Computed values

Q: What does DFT-PBEsol give for monoclinic In1 N2 Sc1 [C2/m]?
A: The unit cell volume is 286.1 Å³ and the number of formula units Z is 6.

Task: estimate the r²SCAN+rVV10 result for orthorhombic Cs1 H1 [Cmcm].
Answer: conventional cell volume (Z = 4) 225.6 Å³

Q: What does r²SCAN+rVV10 give for La3HgO [Imma]?
A: The cell volume V is 509.4 Å³ and the number of formula units Z is 4.

Task: estimate the SevenNet-l3i5 (machine-learned potential) result for orthorhombic Ag1 Se2 Y1 [Pmm2].
Answer: conventional cell volume 96.07 Å³, number of atoms in the cell 4 and volume per atom 24.02 Å³

Task: estimate the optB88-vdW result for monoclinic Bi1 I2 Sb1 Te2 [Pm].
Answer: cell volume (Z = 1) 234.8 Å³

Task: estimate the DFT-PBE result for CaZrSi2O7 [C2].
Answer: conventional cell volume 280.3 Å³ and number of formula units Z 2

Task: estimate the DFT-PBEsol result for Fe2Co [P-3m1].
Answer: conventional cell volume (Z = 1) 33.06 Å³

Q: What does DFT (r2SCAN) give for hexagonal Co1 Ge1 Sb1 V2 [P-6m2]?
A: The unit-cell volume (Z = 1) is 79.70 Å³.

Task: estimate the r²SCAN+rVV10 result for monoclinic Ag2 S1 Te2 [C2/m].
Answer: cell volume V (Z = 4) 535.0 Å³ and volume per atom 26.75 Å³

Q: What does PBE+D3(BJ) give for monoclinic Hf2 S8 Ti1 Zr1 [P2/m]?
A: The cell volume V (12 atoms) is 250.3 Å³.

Q: What does bond-order (force field) give for tetragonal Cd2 Se1 Te1 [P-4m2]?
A: The unit cell volume (4 atoms) is 122.5 Å³.

Task: estimate the Stillinger-Weber (force field) result for orthorhombic Cd1 Hg2 Te3 [Imm2].
Answer: volume of the unit cell (12 atoms) 405.5 Å³

Task: estimate the r²SCAN+U+rVV10 result for orthorhombic F2 Mo1 O1 [Cmcm].
Answer: unit cell volume 200.2 Å³ and number of atoms in the cell 16

Task: estimate the hybrid DFT (HSE06) result for Tl3BiTe4 [I4/mmm].
Answer: conventional cell volume 536.4 Å³ and number of formula units Z 2

Q: What does hybrid DFT (HSE06) give for orthorhombic Mg1 O8 V4 [Imm2]?
A: The cell volume V (26 atoms) is 290.4 Å³.

Q: What does r²SCANh give for monoclinic B3 K1 O9 Zn4 [P2/c]?
A: The unit cell volume is 428.4 Å³ and the number of atoms in the cell is 34.

Q: What does HSEsol give for CsInSnCl6 [P212121]?
A: The unit cell volume is 1095 Å³ and the number of atoms in the cell is 36.

Q: What does DFT (r2SCAN) give for hexagonal B3 Re4 V3 [P63mc]?
A: The unit cell volume is 227.6 Å³, the number of formula units Z is 2 and the volume per atom is 11.38 Å³.

Task: estimate the DFT (r2SCAN) result for orthorhombic Cd3 O4 Zn1 [Pmn21].
Answer: volume of the unit cell (16 atoms) 240.5 Å³ and volume per atom 15.03 Å³

Task: estimate the DFT-PBEsol result for hexagonal Ag1 As1 Ca1 [P63/mmc].
Answer: unit-cell volume (6 atoms) 130.0 Å³ and volume per atom 21.67 Å³

Q: What does DFT-PBEsol give for cubic Na1 O3 Re1 [Pm-3m]?
A: The conventional cell volume is 56.50 Å³ and the number of atoms in the cell is 5.

Q: What does DFT (r2SCAN) give for rhombohedral In12 S1 Se3 [R-3m]?
A: The unit cell volume (hexagonal axes, 48 atoms) is 1266 Å³.

Q: What does WC give for cubic perovskite BaTiO3?
A: The volume of the conventional unit cell (5 atoms) is 63.17 Å³.

Q: What does rev-vdW-DF2 give for tetragonal As1 Mn1 Rb1 [P4/nmm] (remark: doubtful: this method may have relaxed the cell to another structure than the given one)?
A: The volume of the unit cell is 183.8 Å³ and the number of atoms in the cell is 6.